[r2SCAN+rVV10] Np₃PaRb₄S₈ (space group R3̄m): net moment = 0.9 μB per atom